Computed values

compound, symmetry, case, theory, median heat-carrier MFP [nm], median group speed of heat-conducting phonon modes [km s⁻¹], median lifetime of the phonons responsible for heat conduction [ps]
aluminogermanate sodalite Al3ClGe3Na4O12, -, temperature: 300 K, r²SCAN, 100, 2.7, 25
aluminum chromium fluoride AlCrF6, "R-3, #148", temperature: 300 K, r2SCAN+U, 29, 3.6, 6.9
O7Si2Y2, "Pnma, #62", temperature: 600 K, r²SCAN, 22, 3.6, 5.8
Sm2O3, P-3m1, at 300 K, r²SCAN, 16, 3.1, 5.5